Simulation summary

compound  space group  system  measured  method  electronic heat capacity coefficient γ [mJ/(mol K²)]
(110)-oriented WMo₂Co₂ surface  #107  4.4 Å film  -  PBEsol+DMFT  13.970
Co₂NiCu₃  #156  -  -  PBEsol+DMFT  88.14
Ni2AlB2  Cmmm  -  -  PBEsol+DMFT  2.970
ordered CoSi₀.₅Ge₀.₅  #4  -  -  PBEsol+DMFT  1.268
Hf₃Zr₂VN₆  #156  +2% biaxial strain in the (0001) plane, other dimensions held  -  PBEsol+DMFT  43.57
Pt2Mo-type VNi₂  #71  -  -  PBEsol+DMFT  8.586
Pt2Co3Ni2Al7  P2/m  -  -  PBEsol+DMFT  31.26
(110)-oriented Fe₃AlSi₂ surface  #123  3.9 Å film  -  PBEsol+DMFT  96.66
V₁₁Co  #71  -  -  PBEsol+DMFT  42.64
Ru₂As₃Bi  #6  -  -  PBEsol+DMFT  0.570
Ta₃VCr₂Co₂  #107  -  -  PBEsol+DMFT  22.496
YRhIn2  Cmcm  -  -  PBEsol+DMFT  6.712
LaRh₂Si₂N  #139  -  -  PBEsol+DMFT  4.962
CoNi₂Pt₃Al₆  #6  -  -  PBEsol+DMFT  18.19
ScCo₂In  #225  -  -  PBEsol+DMFT  2.992
PdAsS  P213  (001) surface, 5.9 Å film  -  PBEsol+DMFT  2.517
Ti₃NiS₆  #148  +3% uniaxial strain along [1-100]  unstrained Ni0.3333TiS2 (alloy): Sommerfeld coefficient = 10 mJ/(mol K²)  PBEsol+DMFT  13.03
Fe₂AgGa₃  #123  -  -  PBEsol+DMFT  21.870
Cr₂AlB₂ MAB phase  -  -  -  PBEsol+DMFT  6.695
ordered LaNiAs₀.₅P₀.₅  #38  -  -  PBEsol+DMFT  3.588
NbWO₅  #129  -  -  PBEsol+DMFT  6.139
Ta₂Mo  #123  -  -  PBEsol+DMFT  6.834
CoPt2Cu2  P-3m1  -  -  PBEsol+DMFT  88.15
ScV₂  #191  +3% biaxial strain in the (0001) plane  -  PBEsol+DMFT  9.498